Calculated properties

Pu2Os3Si [R-3m, No. 166]
functional: r2SCAN meta-GGA
CIELAB lightness: 82
CIELAB a* (+ red, − green): 2
b*: 5
chroma C*: 5

GdAuAl4Ge2 [R-3m, No. 166]
functional: r2SCAN meta-GGA
Re(ε) at 633 nm: 13
imaginary part of the dielectric function at 633 nm: 18

Li2ZrTeO6 [R3, No. 146], electrons as charge carriers
functional: HSE06 with spin–orbit coupling
largest ratio of power factor to scattering time at room temperature: 11 ×10¹⁰ W/(m K² s)
largest ratio of power factor to scattering time at 600 K: 31 ×10¹⁰ W/(m K² s)
largest ratio of power factor to scattering time at 900 K: 53 ×10¹⁰ W/(m K² s)

Al2CrS4 [Imma, No. 74]
functional: r2SCAN with spin–orbit coupling
μ_orb of Cr (spins ∥ c): -0.023 μB

indium oxide hydroxide [Pmn21, No. 31], (0 1 0) face
functional: DD-RSH-CAM, as a correction to r2SCAN+rVV10
remark: about 1.2 eV more on a face of like energy
surface ionization energy (IE) calculated with the DD-RSH-CAM hybrid functional: 7.20 eV
surface EA (DD-RSH-CAM): 2.16 eV

SrZn2As2 [P-3m1, No. 164]
functional: r2SCAN with HSE06 band edges
p-type pinning energy E_pin(p) − E_VBM: -0.94 eV
n-type Fermi-level limit below the conduction band edge: 0.01 eV

V2RhIrGe2 [Pm, No. 6]
functional: r2SCAN meta-GGA
formation energy: -0.52 eV per atom

Hf6N [P-31c]
functional: r2SCAN meta-GGA
average Bader volume of Hf: 20.9 Å³
average Bader volume of N: 11.6 Å³

NbSeS [P-3m1, No. 164]
functional: r2SCAN+rVV10
ρλ along the worst axis: 93.9 ×10⁻¹⁶ Ω m²
transport spin polarization: 26 %

MgAg [Pnma, No. 62]
functional: r2SCAN meta-GGA
main component V_zz of the EFG tensor at Mg: 0.34 ×10²¹ V/m²
EFG asymmetry (Mg): 0.01
absolute value of eQV_zz/h at the magnesium nucleus: 1.65 MHz
highest Mg NQR frequency: 0.495 MHz
main component V_zz of the EFG tensor at Ag: -2.58 ×10²¹ V/m²
EFG asymmetry (Ag): 0.73

Ca8AlSn2 [Immm, No. 71]
functional: r2SCAN meta-GGA
interband imaginary permittivity ε″ at 0.5 eV: 21
interband imaginary permittivity ε″ at 0.75 eV: 15
interband imaginary permittivity ε″ at 1 eV: 13
interband imaginary permittivity ε″ at 1.25 eV: 13
interband imaginary permittivity ε″ at 1.5 eV: 20
interband imaginary permittivity ε″ at 2 eV: 18

hexagonal LaBr3(10-10) on an orthorhombic RuP2(010) substrate
functional: r2SCAN+rVV10
work of separation (WoS): 0.28 J m⁻²
closest atomic contact across the interface: 2.79 Å
dipole-induced potential shift at the interface: 0.08 eV

BaLaPt8B2 [P6/mmm, No. 191], neutral platinum vacancy defect (VPt) (6-fold site), 36-atom cell, μ_i = μ_i(pure element)
functional: PET-OMAD-S (machine-learned potential)
defect formation energy: 0.44 eV

P63/mmc TlInS2(0001) on P4mm PbTiO3(100), fit 2
functional: r2SCAN+rVV10
work of separation (WoS): 0.280 J m⁻²
closest atomic contact across the interface: 2.89 Å
dipole-induced potential shift at the interface: -0.224 eV

YGaO3 [R-3]
functional: r2SCAN meta-GGA
magnetic moment: 0.00 Bohr magnetons per atom

SrZnSnF6 [P312, No. 149]
functional: r2SCAN meta-GGA
main component V_zz of the EFG tensor at Sr: 7.85 ×10²¹ V/m²
EFG asymmetry (Sr): 0.00
absolute value of eQV_zz/h at the strontium nucleus: 57.9 MHz
highest Sr NQR frequency: 9.65 MHz
main component V_zz of the EFG tensor at Zn: 0.38 ×10²¹ V/m²
EFG asymmetry (Zn): 0.00

Zn2SnF6 [P-31m, No. 162]
functional: r2SCAN meta-GGA
E_above_hull: 48 meV per atom
cohesion energy: 3.76 eV per atom
ρ: 4.80 g cm⁻³
formation energy with SOC: -2.476 eV per atom

Zr2PtSi2 [C2/m]
functional: r2SCAN meta-GGA
interband imaginary permittivity ε″ at 0.5 eV: 60
interband imaginary permittivity ε″ at 0.75 eV: 33
interband imaginary permittivity ε″ at 1 eV: 25
interband imaginary permittivity ε″ at 1.25 eV: 26
interband imaginary permittivity ε″ at 1.5 eV: 24
interband imaginary permittivity ε″ at 2 eV: 21

BeCu3Se2Te2 [C2, No. 5]
functional: HSE06 hybrid DFT
remark: doubtful: it includes the strain energy of another functional's geometry
E_mix (ref. Be2SeTe and Cu2SeTe, both I-42d): 12.74 meV per atom

Ca5MgAg6 [Immm, No. 71]
functional: r2SCAN meta-GGA
Ca 3d PDOS at E_F (states/eV/Ca atom): 0.65
Ag 4d PDOS at E_F (states/eV/Ag atom): 0.028

BaRuIn4 [Pmma]
functional: r2SCAN meta-GGA
main component V_zz of the EFG tensor at Ba: -6.49 ×10²¹ V/m²
EFG asymmetry (Ba): 0.71
absolute value of eQV_zz/h at the barium nucleus: 37.0 MHz
highest Ba NQR frequency: 20.0 MHz
main component V_zz of the EFG tensor at Ru: 1.73 ×10²¹ V/m²
EFG asymmetry (Ru): 0.67

NbMnFeGa [F-43m, No. 216]
functional: r2SCAN meta-GGA
absorption cross section per unit volume of a small sphere in water from 400 to 700 nm: 10 μm²/μm³
absorption cross section per unit volume of a small sphere in water from 700 to 1350 nm: 5.2 μm²/μm³

hexagonal Ni3N(11-21) on a triclinic In4Sn3O12(100) substrate, coincidence cell 2
functional: r2SCAN+rVV10
closest atomic contact across the interface: 1.94 Å
dipole-induced potential shift at the interface: 0.100 eV

CrRu3 [P63/mmc, No. 194]
functional: r2SCAN meta-GGA
average interband ε₂ between 800 and 2500 nm: 54

hcp aluminium [P63/mmc, No. 194], -1.6% uniaxial deformation along [0001]
functional: SevenNet-0 (machine-learned potential)
min. optical phonon freq. at Γ (imag. as negative): 126.2 cm-1

InSbSe [Cm, No. 8]
functional: r2SCAN+rVV10 and r2SCAN
main Raman peak position: 111 cm-1
area percentage of the strongest Raman peak: 28
scattering efficiency of the strongest Raman line: 24000 ×10⁻⁹ per cm per sr
total Raman scattering efficiency S: 87000 ×10⁻⁹ per cm per sr
mean ε_∞: 12.03

Zn2SnSiSbP3 [P1]
functional: GGA-PBEsol
volume per atom: 22.3 Å3/atom

zinc metaarsenite [P21/c, No. 14], valence-band holes
functional: r2SCAN with spin–orbit coupling
Seebeck coefficient at 900 K and a carrier concentration of 1e+18 cm⁻³: 813 μV/K
Seebeck coefficient at 900 K and a carrier concentration of 1e+19 cm⁻³: 614 μV/K
Seebeck coefficient at 900 K and a carrier concentration of 1e+20 cm⁻³: 416 μV/K
Seebeck coefficient at 900 K and a carrier concentration of 1e+21 cm⁻³: 220 μV/K

Th2ScB6C3 [P6/mmm, No. 191]
functional: r2SCAN meta-GGA
R(450 nm): 34 %
R(550 nm): 40 %
R(633 nm): 41 %
R(650 nm): 42 %

ordered Cd0.75Zn0.25Se0.9375S0.0625 [R3m, No. 160]
functional: r2SCAN+rVV10
bulk elastic modulus: 58 GPa

SiH3I [Pmn21, No. 31], using the SiH3Br cell parameters
functional: HSE06+BSE
lowest direct exciton binding energy: 0.974 eV
first bright exciton energy E_X: 3.732 eV
refractive index n at 589 nm with electron-hole interaction: 2.016

Co2TiSi [Fm-3m, No. 225]
functional: r2SCAN meta-GGA
R(450 nm): 55 %
R(550 nm): 47 %
R(633 nm): 43 %
R(650 nm): 42 %